Calculated properties

Crystal & Space group & System & Theory & Remark & Result \\
\hline
MgHg3Se4 & P-43m & Al_Mg defect, growth conditions most conducive to defect formation & r2SCAN+rVV10 with HSE06 band edges & Its formation energy is below zero at every Fermi level, so either the crystal takes up this defect in bulk, or a competing phase that would limit it isn't listed & defect formation energy at mid-gap -0.57 eV \\
Mo2Zn2Al7 & C2/m & - & r²SCAN & - & real part of the dielectric function at 633 nm 16; imaginary dielectric function ε_2(633 nm) 15 \\
Y4PdAu3 & Pmm2 & - & r²SCAN & - & C11 108 GPa; C12 70.4 GPa; C13 67.4 GPa; C22 128 GPa; C23 81.3 GPa; C33 138 GPa \\
BaSb2Se4 & P2_1/c & Vac_Se defect, 4e site (0.23, 0.16, 0.57) & r2SCAN+rVV10 with HSE06 band edges & further charges may be stable & photoluminescence linewidth at 300 K for recombination of a conduction-band electron with the defect in charge state +1 0.37 eV \\
Pd4AgGa & C2/m & - & r²SCAN & - & compression modulus 153 GPa \\
NiFeO3 & R3 & - & r2SCAN+U and HSE06 & - & static ε_r 16.5 \\
Cu2HgI2Cl2 & P2 & - & HSE & - & calculated E_g 1.50 eV \\
Ca3Co2O7 & Cc & - & r2SCAN+U shifted to the HSE06 gap & - & zero-frequency electronic refractive index 3.10; ε_∞ 9.59; RI at 589 nm 3.08; long-wavelength Δn 0.412; birefringence at 589 nm 0.770; direct optical absorption onset E_onset at 1 μm⁻¹ 1.39 eV \\
Sc6SiSe5 & C2/m & (131) face & r²SCAN & - & workfunction 3.10 eV \\
SrBiO2I & Cmcm & holes & r2SCAN + spin-orbit coupling & - & peak relaxation-time-normalized power factor at 300 K 11 ×10¹⁰ W/(m K² s); peak relaxation-time-normalized power factor at 600 K 23 ×10¹⁰ W/(m K² s); peak relaxation-time-normalized power factor at 900 K 32 ×10¹⁰ W/(m K² s) \\
Sr3ScV2O9 & P-3m1 & - & r2SCAN+U & - & real part of the dielectric function at 633 nm 5.5; imaginary dielectric function ε_2(633 nm) 0.05 \\
ScTaRu2 & Fm-3m & - & r²SCAN & - & Drude plasma frequency 2.63 eV; r.m.s. Fermi speed 6.60 ×10⁵ m/s; electrical resistivity times electron MFP 48.8 ×10⁻¹⁶ Ω m² \\
LaSc2In3 & P4/mmm & - & r²SCAN & - & modulus of elasticity in shear 27.1 GPa; E 71.3 GPa; Poisson coefficient 0.31; mass density 6.35 g/cm^3; bulk modulus 63.3 GPa; universal anisotropy index A^U 5.1 \\
ScMn3B2 & P6/mmm & - & r²SCAN & - & size of the Mn NMR quadrupolar coupling C_Q 55.3 MHz; highest NQR transition frequency for Mn 16.6 MHz; electric field gradient (EFG) V_zz at boron nuclei -0.55 ×10²¹ V/m²; boron electric field gradient (EFG) asymmetry parameter 0.00; size of the B NMR quadrupolar coupling C_Q 0.538 MHz; highest NQR transition frequency for B 0.269 MHz \\
Si36.36O45.45N18.18 glass & - & Sn_Si defect & HSE & this method missed its lab check in oxides; a learned potential made the glass; HSE06 spreads holes too much in silica; often inside a band & σ[ε_vert(-1→-2) − E_VBM] over sites 0.69 eV \\
HfZn11Al & C2/m & - & r²SCAN & - & average partial charge on hafnium by Bader partitioning 1.42 e; average partial charge on zinc by Bader partitioning -0.23 e; average partial charge on aluminum by Bader partitioning 1.15 e \\
Li2Ca & Fd-3m & - & r²SCAN & - & C11 19.7 GPa; C12 13.7 GPa; C44 4.5 GPa \\
Pd(001) on LiNbO3(11−20) (lithium niobate structure) & - & - & r2SCAN+rVV10 & this method failed a lab check: a work of adhesion's change between two substrates & interfacial work of separation 1.09 J/m2; W_ad (capped at 2γ_metal) 1.09 J/m2; contact angle θ 119 degrees \\
Cu2InGaTe4 & I-42m & - & r2SCAN+rVV10 & - & linear pressure coefficient of E_g 34.5 meV/GPa; calculated derivative of the band gap with respect to ln V -1.90 eV; calculated derivative of the smallest direct gap with respect to ln V -3.38 eV; bulk modulus 55.1 GPa \\
WNiCu2 & Pmmn & - & r²SCAN & - & mass density 12.55 g/cm^3; energy relative to the most stable decomposition products 284 meV per atom; cohesive energy 4.84 eV per atom; density of states at the Fermi level 0.40 per eV per atom \\
amorphous In85Si8Mg7 oxide & - & - & r2SCAN+rVV10 & a learned potential made the glass; this method failed its lab check; its conductivities tend to be low & κ_AF(300 K) 0.742 W/m-K; thermal diffusivity at 300 K 0.306 mm²/s \\
AlGaN2 (010) (Pmc2_1) [wurtzite (10-10)] covered by YCu5 (10-10) (P6/mmm) & - & - & r2SCAN+rVV10 & this method failed a lab check: work of separation & interfacial work of separation 2.53 J/m2 \\
Fe3Rh4Ga & P4/mmm & - & r²SCAN & - & ΔE_f -0.39 eV per atom \\
Ba3Ga4O9 & P-1 & - & derived from DFT (r2SCAN) & - & band gap of the r2SCAN starting point for G0W0 3.62 eV \\
Fe2CoNi & Fm-3m & double counting: fixed, bands: pbesol, kelvin: 600 & PBEsol+DMFT at 600 K with a fixed double counting, paramagnetic & - & DMFT gap in the paramagnetic phase 0.0 eV; max. long-lived local moment m_z (DMFT, PM phase) 2.45 Bohr magnetons; largest DMFT instantaneous local moment m_inst along the spin quantisation axis 2.70 Bohr magnetons \\
Ag3SbO4 & P4122 & - & r²SCAN & - & first-neighbor distance r(Sb–O) 1.97 Å; first-neighbor distance r(Ag–O) 2.15 Å \\
Ge2SeTe & Pmc21 & sheet, 2 layers & MS1 & doubtful & CBM depth below vacuum 3.55 eV \\
K3GdF6 & P21/c & - & HSE & - & calculated minimum vertical gap between the valence and conduction bands 8.34 eV \\
CaCuNiF6 & P4_2nm & - & r2SCAN+U & - & E_above_hull 79 meV per atom; mass density 4.06 g/cm^3 \\
InGeTe3 & P-31m & - & r2SCAN+rVV10 & - & interlayer sliding barrier 1.84 meV/Å²; barrier height for layer gliding (at the higher-barrier gap where there are two) 1.84 meV/Å² \\
Fe2TaSn & Fm-3m & - & r²SCAN & - & slope of ln(magnetic moment) vs. ln(volume) 2.10; bulk modulus 167 GPa \\
Pt3SeTe5 & P31m & (10-10) face, d_slab = 6.0 Å & r²SCAN & - & DOS within ~0.2 eV of E_F 0.672 states/eV per atom \\